Simulation summary

According to LDA (rigid bands), Br|Ge4Si2|Br at −1.5% strain with 12×10¹² electrons per cm² has an electric-field-induced band gap shift of 192 meV and a capacitance-equivalent SiO₂ thickness of 1.55 nm.